Computed values

Formula & Symmetry & Functional & Remark & Unit cell volume [Å³] & Number of atoms in the cell & Volume per atom [Å³] \\
\hline
Mn4Ni5Pd & No. 47 & HSE & doubtful: it relaxed to a cell whose proportions differ from the given one's by over 8% & 131.2 & 10 & 13.12 \\